DFT results

Compound & Symmetry & Case & Method & n at 589 nm including e–h interaction \\
\hline
CaB2SiS6 & P1 & - & G0W0+BSE & 2.470 \\
orthorhombic ordered Sn0.5Si0.5O2 & Cmmm & - & G0W0+BSE & 1.875 \\
tetragonal AlB3N4 & P-4m2 & biaxial ε∥ = +3.6%, (001) plane & HSE06+BSE & 2.176 \\